| crystal | symmetry | case | theory | result |
|---|---|---|---|---|
| InTl$_{3}$F$_{4}$ | No. 31 | - | r²SCAN+rVV10 | atomic volume 20 Å³/atom |
| Sc6Fe16Ga7Sb | I4/mmm | - | r2SCAN | crystal density 6.52 g/cm^3; energy above the lowest-energy combination of other phases 125 meV/atom; cohesive energy 4.26 eV atom⁻¹; DOS(E$_{F}$) 0.59 per eV per atom |
| TlCdN$_{3}$O$_{6}$ | No. 146 | O monovacancy, Wyckoff position 9b (0.11, 0.38, 0.43), chemical potentials fixed by the host's decomposition products | r²SCAN with HSE06 band edges | E$_{f}$(q = +2, E$_{F}$ = E$_{VBM}$) 0.16 eV; E$_{f}$(q = +1, E$_{F}$ = E$_{VBM}$) 0.27 eV; E$_{f}$(q = 0, E$_{F}$ = E$_{VBM}$) 1.96 eV; E$_{f}$(q = -1, E$_{F}$ = E$_{VBM}$) 5.17 eV; E$_{f}$(q = -2, E$_{F}$ = E$_{VBM}$) 9.11 eV |
| Nd$_{2}$SiO$_{5}$ | No. 14 | T/K = 600 | r2SCAN | phonon thermal conductivity (κ$_{ph}$) 2.0 W/m-K; isotopically pure κ$_{ph}$ 2.0 W/m-K; lattice thermal conductivity including grain-boundary scattering (100 nm grains) 1.7 W/m-K; lattice heat diffusivity 0.73 mm²/s; isochoric heat capacity per unit volume 2.71 MJ/(m³ K); heat-capacity-weighted anharmonic phonon linewidth as a percentage of frequency 5.1 |